First-principles data

With DFT (r2SCAN), we obtain for Ni2IrGa [F-43m] a magnetization of 0.28 T and a spin polarization of the density of states at the Fermi level of -78 %.
Calculations on Cl7 K2 Pu2 [#65] with r2SCAN+U yield a magnetization of 0.37 T and a spin polarization of the density of states at the Fermi level of 100 %.
With DFT (r2SCAN), we obtain for Nb3Fe2 [P4/mmm] a magnetization of 0.35 T and a spin polarization of the density of states at the Fermi level of 43 %.
Calculations on Nb2 Se3 Te1 [#156] with r2SCAN+rVV10 yield a magnetization of 0.14 T and a spin polarization of the density of states at the Fermi level of -54 %.
Calculations on Ni2 O8 Pa1 Te1 [#65] with r2SCAN+U yield a magnetization of 0.25 T and a spin polarization of the density of states at the Fermi level of 64 %.
With r2SCAN+U, we obtain for Nb9WO25 [P4/n] a magnetization of 0.023 T and a spin polarization of the density of states at the Fermi level of 75 %.
Calculations on Ca3 Mg3 Sr2 [#71] with DFT (r2SCAN) yield a magnetization of 0.019 T and a spin polarization of the density of states at the Fermi level of 7 %.
Calculations on BaNi2F8 [C2] with r2SCAN+U yield a magnetization of 0.15 T.